Simulation summary

Mg₃IrPt₂ (P4/mmm) / r2SCAN / density of states at the Fermi level with spin-orbit coupling: 0.30 per eV per atom / E_coh with spin-orbit coupling: 4.31 eV atom⁻¹
BaBiCr₂O₈ (C2/m) / r2SCAN+U / density of states at the Fermi level with spin-orbit coupling: 0.20 per eV per atom
CaSnAs (P4/nmm) / r2SCAN+rVV10 / density of states at the Fermi level with spin-orbit coupling: 0.24 per eV per atom
Sr2MgIr4Sn3 (P-4m2) / r2SCAN / density of states at the Fermi level with spin-orbit coupling: 0.40 per eV per atom
AgIn₆Sn₂ (C2/m) / r2SCAN / density of states at the Fermi level with spin-orbit coupling: 0.43 per eV per atom
Pt₇Ga₃ (C2/m) / r2SCAN / density of states at the Fermi level with spin-orbit coupling: 0.37 per eV per atom
La₅PtCu₂ (I4/mcm) / r2SCAN / density of states at the Fermi level with spin-orbit coupling: 0.82 per eV per atom / E_coh with spin-orbit coupling: 4.40 eV atom⁻¹
RuIr₃ (I4/mmm) / r2SCAN / density of states at the Fermi level with spin-orbit coupling: 0.83 per eV per atom / E_coh with spin-orbit coupling: 6.36 eV atom⁻¹
Pd₁₅Sn₄Sb (P4/mmm) / r2SCAN / density of states at the Fermi level with spin-orbit coupling: 0.18 per eV per atom
ordered Au₃In₀.₇₅Ga₀.₂₅ (P4/mmm) / r2SCAN / density of states at the Fermi level with spin-orbit coupling: 0.34 per eV per atom
Pd₆AlSn₂ (P-62m) / r2SCAN / density of states at the Fermi level with spin-orbit coupling: 0.33 per eV per atom
Pm₃Os₂O₁₀ (C2/m) / r2SCAN (remark: 4f levels left out) / density of states at the Fermi level with spin-orbit coupling: 0.21 per eV per atom
Np₂Pt₂In (P4/mbm) / r2SCAN / density of states at the Fermi level with spin-orbit coupling: 0.78 per eV per atom
NiRuRhPt (I-4m2) / r2SCAN / density of states at the Fermi level with spin-orbit coupling: 0.98 per eV per atom / E_coh with spin-orbit coupling: 5.27 eV atom⁻¹
CaPtP (P213) / r2SCAN / density of states at the Fermi level with spin-orbit coupling: 0.18 per eV per atom / E_coh with spin-orbit coupling: 4.77 eV atom⁻¹
NiCu₂Sn₄ (C2/m) / r2SCAN / density of states at the Fermi level with spin-orbit coupling: 0.33 per eV per atom
Ti₃CTe (Cmcm) / r2SCAN / density of states at the Fermi level with spin-orbit coupling: 0.57 per eV per atom
Co5Ir (C2/m) / r2SCAN / density of states at the Fermi level with spin-orbit coupling: 0.73 per eV per atom / E_coh with spin-orbit coupling: 4.91 eV atom⁻¹
PrPtSi (I4₁md) / r2SCAN / density of states at the Fermi level with spin-orbit coupling: 0.65 per eV per atom
ScAuP2 (P4/nmm) / r2SCAN / density of states at the Fermi level with spin-orbit coupling: 0.31 per eV per atom
Er2YbSe4 (Pnma) / r2SCAN+rVV10 / density of states at the Fermi level with spin-orbit coupling: 0.68 per eV per atom
NiIr₃O₆ (P2/m) / r2SCAN / density of states at the Fermi level with spin-orbit coupling: 0.35 per eV per atom / E_coh with spin-orbit coupling: 4.90 eV atom⁻¹
Ti2AgAu (Pmma) / r2SCAN / density of states at the Fermi level with spin-orbit coupling: 0.49 per eV per atom
Y₅NiBi₂ (Pnma) / r2SCAN+rVV10 / density of states at the Fermi level with spin-orbit coupling: 0.57 per eV per atom
Ti3Bi (Pm-3n) / r2SCAN / density of states at the Fermi level with spin-orbit coupling: 0.52 per eV per atom
SrMnHf₂N₄ (Cmcm) / r2SCAN / density of states at the Fermi level with spin-orbit coupling: 0.09 per eV per atom
simple cubic Sb / r2SCAN+rVV10 / density of states at the Fermi level with spin-orbit coupling: 0.46 per eV per atom
ThMg₃Rh₄ (R-3m) / r2SCAN / density of states at the Fermi level with spin-orbit coupling: 0.30 per eV per atom
Nb₁₄WPd (Cmmm) / r2SCAN / density of states at the Fermi level with spin-orbit coupling: 0.94 per eV per atom
LaRuIrP₂ (I-4m2) / r2SCAN / density of states at the Fermi level with spin-orbit coupling: 0.34 per eV per atom / E_coh with spin-orbit coupling: 5.74 eV atom⁻¹
Sr₃ScHf₂O₉ (P-3m1) / r2SCAN / density of states at the Fermi level with spin-orbit coupling: 0.34 per eV per atom
HfFe₄Zn₈ (I4/mmm) / r2SCAN / density of states at the Fermi level with spin-orbit coupling: 0.62 per eV per atom / E_coh with spin-orbit coupling: 2.80 eV atom⁻¹